Calculated properties

Task: estimate the DFT-r2SCAN result for TlGeAsO6 (space group P312).
Answer: ΔE_f -1.38 eV per atom

Task: estimate the DFT-r2SCAN result for NaV2O5 (space group P-1).
Answer: ΔE_f -2.56 eV per atom

Q: What does DFT (LDA) give for Cu7Zn9 (space group Pm-3m)?
A: The ΔE_f is -0.09 eV per atom.

Task: estimate the DFT-r2SCAN result for Ta5Sb4 (space group I4/m).
Answer: ΔE_f -0.21 eV per atom

Task: estimate the r2SCAN+rVV10 result for CdIn4Sb4S (space group R3m).
Answer: ΔE_f -0.28 eV per atom

Task: estimate the r2SCAN+rVV10 result for RbAuBr2Cl (space group I4/mmm).
Answer: ΔE_f -1.06 eV per atom

Q: What does DFT-r2SCAN give for Ta2AlC MAX phase (space group P63/mmc)?
A: The ΔE_f is -0.59 eV per atom.

Q: What does DFT-r2SCAN give for Co21Ge2B6 (space group Fm-3m)?
A: The ΔE_f is -0.11 eV per atom.

Task: estimate the r2SCAN+rVV10 result for Cd(SeH)Br (space group C2/m).
Answer: ΔE_f -0.54 eV per atom

Q: What does r2SCAN+rVV10 give for C8H10ClN3O2 (space group P-1)?
A: The ΔE_f is -0.33 eV per atom.

Q: What does AM05 give for RbAsCl3F (space group P1)?
A: The ΔE_f is -1.47 eV per atom.

Task: estimate the WC result for Sr2ZnCuAs2 (space group P-6m2).
Answer: ΔE_f -0.74 eV per atom

Task: estimate the DFT-r2SCAN result for EuOsSi (space group P4/nmm).
Answer: ΔE_f -0.56 eV per atom

Task: estimate the DFT-r2SCAN result for Nd2Ni2Ag (space group Cmmm).
Answer: ΔE_f -0.30 eV per atom

Task: estimate the DFT-r2SCAN result for NaScS2 (space group R3m).
Answer: ΔE_f -2.00 eV per atom

Task: estimate the DFT-r2SCAN result for Ca4PtAg2 (space group R-3m).
Answer: ΔE_f -0.43 eV per atom

Task: estimate the r2SCAN+U result for Mg3W2O10 (space group Pbcn).
Answer: ΔE_f -2.36 eV per atom

Task: estimate the DFT-r2SCAN result for PtRh3Cu2Al6 (space group I4mm).
Answer: ΔE_f -0.83 eV per atom

Q: What does optB86b-vdW give for Mg3HgO4 (space group Pmm2) (remark: doubtful: it includes the strain energy of another functional's geometry)?
A: The ΔE_f is -2.14 eV per atom.

Task: estimate the DFT-r2SCAN result for SrCa4Pd5 (space group P4/mmm).
Answer: ΔE_f -0.63 eV per atom

Q: What does r2SCAN+rVV10 give for NaBr·2H2O (space group P21/c)?
A: The ΔE_f is -1.25 eV per atom.
In experiments on NaBr·2H2O (P21/c), the formation enthalpy is -953 kJ/mol for NaBr(H2O)2 (monoclinic, 298 K).

Q: What does DFT-PBEsol give for V3MoC4 (space group I4/mmm) (remark: doubtful: two programs disagree under PBEsol)?
A: The ΔE_f is -0.39 eV per atom.

Q: What does DFT-r2SCAN give for potassium magnesium phosphate (space group Pna21)?
A: The ΔE_f is -2.71 eV per atom.

Q: What does r2SCAN+rVV10 give for FeMnPt4Ni4 (space group P4mm) (remark: not the ground state; doubtful: it includes the strain energy of another functional's geometry)?
A: The ΔE_f is -0.22 eV per atom.